Compound  Symmetry  Functional  Remark  Magnetic moment [μB per formula unit]
WS2  P63/mmc  HSE06+D3  -  0.00
VW4N5  I4/m  LDA  another spin order may be lower  2.11
RbVBr3  C2221  r²SCAN+rVV10  -  0.00
Ru2Cr2O11  R-3m  r²SCAN+U+rVV10  -  0.00